Crystal  Symmetry  Case  Functional  Result
monoclinic Sr$_{2}$TiO$_{4}$ (strontium orthotitanate)  P2$_{1}$/c  -  r²SCAN  electron Fröhlich parameter α$_{e}$ 3.60; electron-polaron binding energy E$_{b}$ 195 meV; hole–LO-phonon Fröhlich coupling α$_{h}$ 7.19; average ħω_LO 51 meV
monoclinic SnCs$_{2}$Se$_{4}$  C2/m  -  r2SCAN+rVV10  occupied Se 4p band center relative to the valence band maximum -1.92 eV
P-43m Cu3VS4(110) on P-4m2 InGaSb2(100) [zincblende (110)]  -  -  r2SCAN+rVV10  minimum distance across the interface d$_{min}$ 2.47 Å
triclinic HfBaSe$_{3}$  P$\bar{1}$  (012) facet  r2SCAN+rVV10  γ$_{surf}$ 0.46 J/m^2